r2SCAN+rVV10 gives CrB-type SrGe [Cmcm, no. 63] a highest plasma frequency of 3.37 eV and a ratio of the highest to the middle plasma frequency of 1.4.